Computed values

Crystal  Space group  System  Theory  Result
Pnna GeAsSe(001) on P42/nmc HfO2(001)  -  -  r2SCAN+rVV10  W$_{sep}$ 0.46 J/m2; closest atomic contact across the interface 3.04 Å; interfacial dipole -0.89 eV
CaPbF$_{6}$  Fm$\bar{3}$m  vanadium-for-lead substitution, substituted fraction x = 1/4  r2SCAN meta-GGA  net spin magnetisation per cell 1 μB; maximum local spin moment 0.886 μB